Calculated properties

## Ni9Zn2Ge [P4/mmm, no. 123]
r²SCAN results
saturation magnetisation μ_0M_s: 0.30 T
Fermi-level spin polarization: -61 %

## NiIr3 [Imm2, no. 44]
r²SCAN results
saturation magnetisation μ_0M_s: 0.42 T
Fermi-level spin polarization: -34 %